DFT results

Compound & Symmetry & Theory & Result \\
\hline
LaAu$_2$InO$_4$ & #99 & DFT-r2SCAN & cell volume (Z = 1) 128.5 Å³ \\
BaMgO$_2$ & #129 & DFT-r2SCAN & cell volume 120.4 Å³; number of formula units Z 2 \\
Ti$_2$Nb$_3$Ge$_3$ & #63 & DFT-r2SCAN & cell volume 521.3 Å³; number of formula units Z 4; volume per atom 16.29 Å³ \\
Cs$_4$Fe$_3$HgF$_{12}$ & #166 & PBE+U & cell volume (hexagonal axes, Z = 3) 1215 Å³ \\
AgH$_4$MoNO$_4$ & #82 & PET-OMAD-S+D3(BJ) (machine-learned potential) & cell volume 266.7 Å³; number of atoms in the cell 22 \\
WPt & P4/mmm & EAM (force field) & cell volume (Z = 1) 33.27 Å³ \\
AgNCO & #11 & DFT (LDA) & cell volume (8 atoms) 108.3 Å³ \\
AgCoP2Se6 & P-31c & r²SCAN+rVV10 & cell volume 452.8 Å³; number of formula units Z 2 \\